Compound, Space group, Theory, ħω_p [eV], "vF,rms [×10⁵ m/s]", ρ0λ product [×10⁻¹⁶ Ω m²], Minimum plasma frequency [eV], Maximum plasma energy ħω_p [eV], ρλ product along the best axis [×10⁻¹⁶ Ω m²]
NpAu2Si2, I4/mmm, r2SCAN meta-GGA, 3.80, 6.24, 22.7, 3.56, 3.91, 22.7
SrNi3Si2, P63/mmc, r2SCAN meta-GGA, 5.21, 5.87, 11.7, 0.74, 6.36, 7.89
LaNiCuGa5, Imm2, r2SCAN meta-GGA, 4.57, 5.93, 15.6, 4.07, 4.98, 13.6
Ti5Ru4Pd, P4/mmm, r2SCAN meta-GGA, 3.65, 3.24, 13.9, 3.34, 3.79, 12.4